Simulation summary

1. MoTe2O7 [P21/c]: HSE HSE06 lattice thermal conductivity in the a direction at 300 K from the phonon BTE 1.26 W/m-K, bb component of the lattice thermal conductivity tensor at 300 K (BTE with HSE06 force constants) 1.22 W/m-K, lattice thermal cond. κ_latt ∥ c (T = 300 K, HSE06, Boltzmann eq.) 1.49 W/m-K, phonon mean free path at 50% cumulative lattice thermal conductivity at 300 K (BTE, HSE06) 23.3 nm, average lattice thermal conductivity without isotope scattering at 300 K from the Boltzmann transport equation using HSE06 1.34 W/m-K, relative contribution of four-phonon processes to the scattering of heat-carrying modes at 300 K, from the Boltzmann transport equation with HSE06 13.3 %
2. SrThV2O8 [#119]: HSE HSE06 lattice thermal conductivity in the a direction at 300 K from the phonon BTE 5.58 W/m-K, bb component of the lattice thermal conductivity tensor at 300 K (BTE with HSE06 force constants) 5.58 W/m-K, lattice thermal cond. κ_latt ∥ c (T = 300 K, HSE06, Boltzmann eq.) 7.31 W/m-K, phonon mean free path at 50% cumulative lattice thermal conductivity at 300 K (BTE, HSE06) 36.0 nm, average lattice thermal conductivity without isotope scattering at 300 K from the Boltzmann transport equation using HSE06 6.16 W/m-K, relative contribution of four-phonon processes to the scattering of heat-carrying modes at 300 K, from the Boltzmann transport equation with HSE06 6.3 %